Simulation summary

Cu8Si (Fm-3m); r²SCAN; net magnetic moment 0.00 μB/formula unit
orthorhombic ThSe2 (Amm2, No. 38); rev-vdW-DF2; net moment per formula unit 0.00 μB
monoclinic Ba2CeYTi2N6 (Cc, No. 9); r²SCAN (remark: the magnetic order is undecided); total magnetic moment 1.00 μB per formula unit
tetragonal Sc6Ru4FeCo (P4/mmm, No. 123); PBEsol (remark: another spin order may be lower); total spin moment per formula unit 1.38 μB